Calculated properties

Compound & Symmetry & Case & Theory & Result & experimental value \\
\hline
MgHgGe$_{2}$P$_{4}$ & I$\bar{4}$ & -1.2% strain applied along the [001] axis & DFT-HSE06 & onset of strong absorption (10 per μm) 2.687 eV; reflectance at 589 nm 31.33 %; refractive index at 589 nm 3.538; extinction coefficient at 589 nm 0.120; refractive index at 193 nm 2.027; extinction coefficient at 193 nm 2.531 & - \\
Cs$_{2}$Eu$_{2}$PAs & P4mm & - & DFT-r2SCAN & onset of strong absorption (10 per μm) 2.360 eV; reflectance at 589 nm 23.11 %; refractive index at 589 nm 2.803; extinction coefficient at 589 nm 0.345; refractive index at 193 nm 1.168; extinction coefficient at 193 nm 1.044 & - \\
RbCsAu$_{4}$As$_{2}$ & F222 & - & DFT-PBEsol & onset of strong absorption (10 per μm) 1.085 eV; reflectance at 589 nm 44.65 %; extinction coefficient at 589 nm 2.407; refractive index at 193 nm 1.465; extinction coefficient at 193 nm 1.204 & - \\
ordered Al$_{1.5}$Ga$_{2.5}$C$_{3}$ & Pm & - & r2SCAN0 & onset of strong absorption (10 per μm) 4.371 eV; reflectance at 589 nm 22.46 %; refractive index at 589 nm 2.802; extinction coefficient at 589 nm 0.000; refractive index at 193 nm 3.409; extinction coefficient at 193 nm 2.384 & - \\
andalusite (Al$_{2}$SiO$_{5}$) & - & at 16 gigapascals & mBEEF & onset of strong absorption (10 per μm) 8.783 eV; reflectance at 589 nm 5.461 %; refractive index at 589 nm 1.610; extinction coefficient at 589 nm 0.000; refractive index at 193 nm 1.756; extinction coefficient at 193 nm 0.008 & Al2SiO5 (andalusite, Pnnm) at ambient pressure: refractive index = 1.64 (at 589 nm) \\
Sn$_{3}$PbO$_{8}$ & Pm & under biaxial strain of -2% in the (001) plane & DFT (LDA) & onset of strong absorption (10 per μm) 2.372 eV; reflectance at 589 nm 18.83 %; refractive index at 589 nm 2.472; extinction coefficient at 589 nm 0.355; refractive index at 193 nm 2.183; extinction coefficient at 193 nm 0.578 & - \\
Cs$_{2}$Cu$_{2}$ZrTe$_{4}$ & C222 & - & B1WC & onset of strong absorption (10 per μm) 2.626 eV; reflectance at 589 nm 23.95 %; refractive index at 589 nm 2.917; extinction coefficient at 589 nm 0.023; refractive index at 193 nm 1.899; extinction coefficient at 193 nm 1.484 & - \\
MgCdSn$_{2}$O$_{4}$ & Pmm2 & - & r2SCAN+D3(BJ) & onset of strong absorption (10 per μm) 1.579 eV; reflectance at 589 nm 26.00 %; refractive index at 589 nm 2.674; extinction coefficient at 589 nm 0.977; refractive index at 193 nm 1.708; extinction coefficient at 193 nm 1.188 & - \\
ZnSiP$_{2}$ & Pna2$_{1}$ & - & DFT-PBEsol & onset of strong absorption (10 per μm) 2.575 eV; reflectance at 589 nm 36.27 %; refractive index at 589 nm 4.027; extinction coefficient at 589 nm 0.062; refractive index at 193 nm 1.430; extinction coefficient at 193 nm 2.762 & ZnSiP2 (I-42d): refractive index = 3.06 (at 900 nm, in the basal plane, 300 K) \\
KAlSe$_{2}$O$_{8}$ & P$\bar{3}$m1 & at 8 gigapascals & DFT-PBEsol & onset of strong absorption (10 per μm) 4.553 eV; reflectance at 589 nm 9.143 %; refractive index at 589 nm 1.867; extinction coefficient at 589 nm 0.000; refractive index at 193 nm 1.899; extinction coefficient at 193 nm 0.457 & - \\